According to r²SCAN, La(SeO3)Cl [Pnma] has an effective mass of electrons along the crystallographic b axis of 2.3 m0, a me*[100] of 13 m0 and an electron effective mass along c of 35 m0.
At the r²SCAN level, BaCl2O8 [No. 70] shows an electron effective mass along c of 0.62 m0, a me*[100] of 0.67 m0 and an effective mass of electrons along the crystallographic b axis of 0.79 m0.
At the r²SCAN+rVV10 level, Cs2NaAlBi2 [Ibam] shows an electron effective mass along c of 0.11 m0, a me*[100] of 0.13 m0 and an effective mass of electrons along the crystallographic b axis of 0.16 m0.
At the r²SCAN level, H8IrLi2Pr [No. 164] shows an in-plane (ab) electron effective mass of 0.71 m0 and an electron effective mass along c of 0.50 m0.
According to r²SCAN, PuTiF7 [P21] has a me*[100] of 3.2 m0, an effective mass of electrons along the crystallographic b axis of 4.5 m0 and a conduction-band effective mass normal to the (001) plane of 21 m0.
At the r²SCAN level, BBaNaO3 [No. 12] shows an electron m* at 4° relative to the a–b plane normal of 0.37 m0, a me* at 4° from a of 0.75 m0 and an effective mass of electrons along the crystallographic b axis of 0.91 m0.
At the r²SCAN+rVV10 level, Cl4ReSTe [No. 82] shows an in-plane (ab) electron effective mass of 15 m0 and an electron effective mass along c of 12 m0.
At the r²SCAN level, KAlSi3O8 [P-1] shows a conduction-band effective mass 7° off the ac-plane normal of 0.52 m0 and a me* perpendicular to that axis of 0.51 m0.
At the r²SCAN level, KLiMgS2 [No. 12] shows an effective mass of electrons along the crystallographic b axis of 0.36 m0, an electron effective mass along a direction 12° from [001] of 0.38 m0 and an electron effective mass at 12° from the normal to the bc plane of 0.49 m0.
At the r²SCAN level, LiCa2FeN2 [P42/mnm] shows an in-plane (ab) electron effective mass of 0.72 m0.
At the r²SCAN+rVV10 level, ordered W0.5Mo0.5Te2 [No. 187] shows an in-plane (ab) electron effective mass of 0.53 m0 and an electron effective mass along c of 0.59 m0.
At the r²SCAN+rVV10 level, GaGeI3 [No. 63] shows a me*[100] of 0.22 m0, an electron effective mass along c of 0.48 m0 and an effective mass of electrons along the crystallographic b axis of 0.49 m0.